Computed values

Compound, Space group, Theory, Result
Sr2BiPtO6, "C2/m, monoclinic", r2SCAN meta-GGA, computed bandgap energy 0.56 eV
Zr3AuZn2, "P4/mmm, tetragonal", DFT (PBEsol), cell volume per atom 18.3 Å³/atom
P6_3/mmc MnBi(10-10) grown on Fm-3m LaP(100), -, r²SCAN+rVV10, minimum distance across the interface d_min 2.70 Å; interfacial dipole 0.92 eV
Mg5Au6Ga, "Immm, orthorhombic", r2SCAN meta-GGA, ratio of absorption cross-section to particle volume for a small sphere suspended in water at wavelengths of 400 to 700 nm 7.7 μm²/μm³; ratio of absorption cross-section to particle volume for a small sphere suspended in water at wavelengths of 700 to 1350 nm 2.2 μm²/μm³
SrInS2Cl, C2/m, DFT (PBEsol), computed bandgap energy 1.77 eV
LaAgOSe, "P4/nmm, tetragonal", r2SCAN meta-GGA, one-dimensional rms displacement of Ag atoms at 0 K 0.050 Å; one-dimensional rms displacement of La atoms at 0 K 0.034 Å; one-dimensional rms displacement of O atoms at 0 K 0.057 Å; one-dimensional rms displacement of Se atoms at 0 K 0.044 Å
Fe3CoPd4, "C2/m, monoclinic", r2SCAN meta-GGA, magnetic moment 1.62 μB/atom
Hf2ZrPdCu2Al3, "Amm2, orthorhombic", r2SCAN meta-GGA, ratio of absorption cross-section to particle volume for a small sphere suspended in water at wavelengths of 400 to 700 nm 14 μm²/μm³; ratio of absorption cross-section to particle volume for a small sphere suspended in water at wavelengths of 700 to 1350 nm 5.2 μm²/μm³